Al₅PAsSb₃ (space group R3m) | DFT (PBEsol) | unit cell volume (hexagonal axes) 783.9 Å³ | number of formula units Z 3 | volume per atom 26.13 Å³
Li4AlGa3Se8 (space group I-4m2) | DFT (r2SCAN) | unit cell volume 735.5 Å³ | number of formula units Z 2 | volume per atom 22.99 Å³
SnSi₂O₆ (space group C222) | DFT (LDA) | cell volume (Z = 2) 287.1 Å³
K₂SiO₃ (space group Cmce) | DFT (r2SCAN) | cell volume 752.2 Å³ | number of atoms in the cell 48
PtS₂ (space group P3̄m1) | GFN1-xTB (tight binding) | unit-cell volume 48.41 Å³ | number of atoms in the cell 3
Zn₃S₂Se (space group P3m1) | PET-OMAD-S (machine-learned potential) | unit cell volume (Z = 1) 121.4 Å³
1T-PdTe₂ | DFT (r2SCAN) | volume of the conventional unit cell 75.33 Å³ | number of formula units Z 1
Ti2WC2N (space group P63/mmc) | DFT (r2SCAN) | unit cell volume (12 atoms) 119.0 Å³